Compound, Symmetry, Case, Method, Remark, r²SCAN co-adsorption energy of adjacent NH3 fragments [eV]
Ni2ZnSb, Fm-3m, (110) surface, r2SCAN meta-GGA, "on (110), N next to Zn, H to Ni and Zn", 0.09